Crystal & Space group & Theory & Result \\
\hline
Fe2SiO5 & I4_1/amd & r²SCAN & shear modulus of elasticity 84 GPa; Young's modulus 221 GPa \\
Ag8SF6 & R-3 & r²SCAN & shear modulus of elasticity 5.1 GPa; Young's modulus 15.0 GPa; Poisson's ratio σ 0.47; ρ_calc 7.02 g/cm³; B 72.4 GPa; A^U 2.5 \\
TaSeS & P-3m1 & r2SCAN+rVV10 & shear modulus of elasticity 29.7 GPa; Young's modulus 74.2 GPa; Poisson's ratio σ 0.25; ρ_calc 7.73 g/cm³; B 35.5 GPa; A^U 5.9 \\
CaTi5O11 & Pnma & r²SCAN & shear modulus of elasticity 73.6 GPa; Young's modulus 194 GPa; Poisson's ratio σ 0.32; ρ_calc 3.75 g/cm³; B 177 GPa; A^U 0.06 \\
BaPdGa2Ge & I4mm & r²SCAN & shear modulus of elasticity 30.3 GPa; Young's modulus 79.1 GPa; Poisson's ratio σ 0.31; ρ_calc 6.93 g/cm³; B 67.7 GPa; A^U 0.20 \\
N3SO2F & Cc & r2SCAN+rVV10 & shear modulus of elasticity 8 GPa; Young's modulus 20 GPa \\
Ba2MgIn2As4 & C2/m & r2SCAN+rVV10 & shear modulus of elasticity 24.0 GPa; Young's modulus 61.2 GPa; Poisson's ratio σ 0.28; ρ_calc 5.55 g/cm³; B 45.1 GPa; A^U 0.79 \\
SrRhPd2B & P4/mmm & r²SCAN & shear modulus of elasticity 40.7 GPa; Young's modulus 111 GPa; Poisson's ratio σ 0.36; ρ_calc 8.62 g/cm³; B 132 GPa; A^U 4.0 \\